- orthorhombic In3Na5O4 (#65): GGA-PBE (remark: doubtful) unit-cell volume (24 atoms) 426.8 Å³, volume per atom 17.78 Å³
- tetragonal CaCuMg (#107): GGA-PBEsol unit cell volume (6 atoms) 130.1 Å³